First-principles data

monoclinic disodium hydrogen phosphate (Na2HPO4) (P2_1, monoclinic); DFT-r2SCAN; conventional cell volume: 180.5 Å³; number of atoms in the cell: 16
rhombohedral lanthanum gallate; DFT-r2SCAN; conventional cell volume (hexagonal axes, 30 atoms): 353.7 Å³
rhombohedral Ra3Er4O9 (R-3, rhombohedral); DFT-r2SCAN; conventional cell volume (hexagonal axes): 815.0 Å³; number of atoms in the cell: 48; volume per atom: 16.98 Å³
hexagonal Mn2Fe3Ge (P6_3/mmc, hexagonal); DFT-r2SCAN; conventional cell volume: 158.9 Å³; number of atoms in the cell: 12
monoclinic Cu2HgSiTe3S (Cm, monoclinic); r2SCAN+rVV10; conventional cell volume (16 atoms): 403.8 Å³; volume per atom: 25.24 Å³
Be2PI (P3m1); DFT (LDA); conventional cell volume: 77.01 Å³; number of atoms in the cell: 4; volume per atom: 19.25 Å³
tetragonal CdPdO2 (P4/mmm, tetragonal); DFT-PBE; conventional cell volume: 52.15 Å³; number of atoms in the cell: 4
tetragonal ZrMoN2 (P4/mmm, tetragonal); DFT-PBEsol; conventional cell volume (4 atoms): 43.31 Å³
SrLa2S2F4 (I4/mmm); DFT-PBEsol; conventional cell volume (18 atoms): 316.0 Å³
Ba2Pb2Zr3NbO12 (I4mm); MACE-MPA-0 (machine-learned potential); conventional cell volume (40 atoms): 601.2 Å³; volume per atom: 15.03 Å³
rhombohedral Ba2BiI (R-3m, rhombohedral); PET-OMAD-S (machine-learned potential); conventional cell volume (hexagonal axes, 12 atoms): 540.3 Å³
cubic ScPdCu4 (F-43m, cubic); DFT-HSE06; conventional cell volume (24 atoms): 331.6 Å³
monoclinic CsI2 (C2/m, monoclinic); PET-OMat-S (machine-learned potential); conventional cell volume: 706.5 Å³; number of atoms in the cell: 12; volume per atom: 58.87 Å³
monoclinic CdBe3Se2Te2 (Pm, monoclinic); DFT-PBEsol; conventional cell volume: 177.6 Å³; number of formula units Z: 1
cubic KLaHfTiO6 (F-43m, cubic); DFT-PBE; conventional cell volume: 524.5 Å³; number of atoms in the cell: 40; volume per atom: 13.11 Å³
BaHgS2 (R-3m); rMS-RPBEl; conventional cell volume (hexagonal axes): 492.3 Å³; number of atoms in the cell: 12
rutile-type silica; DFT (LDA); conventional cell volume: 46.14 Å³; number of formula units Z: 2; volume per atom: 7.690 Å³
cubic TiCoCuIr (F-43m, cubic); PET-OMat-S (machine-learned potential); conventional cell volume (Z = 4): 212.3 Å³; volume per atom: 13.27 Å³
cubic Rb2AgInF6 (Fm-3m, cubic); rSCAN; conventional cell volume (40 atoms): 704.4 Å³
D022 tantalum trialuminide (I4/mmm, tetragonal); DFT-PBE; conventional cell volume: 127.9 Å³; number of formula units Z: 2
monoclinic tantalum digermanide (TaGe2) (C2/m, monoclinic); DFT-PBEsol; conventional cell volume (12 atoms): 208.1 Å³
wurtzite cadmium selenide; r2SCAN+SOC; conventional cell volume (4 atoms): 115.4 Å³; volume per atom: 28.84 Å³
orthorhombic HfTiSi4 (F222, orthorhombic); DFT-PBE; conventional cell volume: 365.9 Å³; number of formula units Z: 4; volume per atom: 15.25 Å³
trigonal Sc3Ir2 (P-3m1, trigonal); r2SCAN+rVV10; conventional cell volume: 96.55 Å³; number of atoms in the cell: 5
orthorhombic TiMoC (Pmn2_1, orthorhombic); PET-OMAD-S (machine-learned potential); conventional cell volume (6 atoms): 73.35 Å³
orthorhombic SrCaSnP2 (Cmc2_1, orthorhombic); PET-MAD-S 1.6 (machine-learned potential); conventional cell volume (20 atoms): 538.1 Å³; volume per atom: 26.91 Å³
KLaAl2As2 (Pm); PET-OMAD-S (machine-learned potential); conventional cell volume (6 atoms): 182.8 Å³
triclinic niobium pentoxide (Nb2O5) (P-1, triclinic); DFT-HSE06; conventional cell volume (Z = 1): 96.93 Å³; volume per atom: 13.85 Å³
rhombohedral RbTlO2 (R-3m, rhombohedral); PET-OMAD-S (machine-learned potential); conventional cell volume (hexagonal axes, 12 atoms): 199.4 Å³; volume per atom: 16.62 Å³
orthorhombic ordered YSc0.5In0.5N2 (Fmmm, orthorhombic); PET-OMat-S (machine-learned potential); conventional cell volume: 866.3 Å³; number of atoms in the cell: 64; volume per atom: 13.54 Å³
bcc iron; DFT-r2SCAN; conventional cell volume: 23.48 Å³; number of atoms in the cell: 2
rhombohedral mercury selenide (HgSe) (R3m, rhombohedral); r2SCAN+rVV10; conventional cell volume (hexagonal axes, 18 atoms): 526.9 Å³; volume per atom: 29.27 Å³